Cu2ZnSiTe4 [Pmm2], temperature: 600
functional: a constant relaxation time in r2SCAN with spin-orbit coupling
Seebeck coefficient without doping at 600 K: -26 μV/K